{"compound": "NaLi2Mn(CO3)(PO4)", "space_group": "P-1", "method": "r2SCAN+U", "net moment [μB per atom]": 0.0}
{"compound": "AgCd2TlSe4", "space_group": "I-42m", "method": "DFT (r2SCAN)", "energy of formation [eV per atom]": -0.5}
{"compound": "YAlN2", "space_group": "Pmc21", "method": "DD-RSH-CAM", "calculated band gap by DD-RSH-CAM [eV]": 3.09}
{"compound": "K4Be3O5", "space_group": "C2/c", "method": "GW (G0W0 from r2SCAN)", "calculated least direct gap [eV]": 6.26, "quasiparticle weight at valence top": 0.79, "quasiparticle weight at conduction bottom": 0.87}